We ran r2SCAN+rVV10 on cubic Ba₆PtTe₈ in No. 225 and found that its unit cell volume is 2617 Å³, its number of atoms in the cell is 60 and its volume per atom is 43.62 Å³.
We ran PET-OMat-S (machine-learned potential) on monoclinic Au₂InAlS₂Se₂ in No. 5 and found that its conventional cell volume is 417.4 Å³ and its number of formula units Z is 2.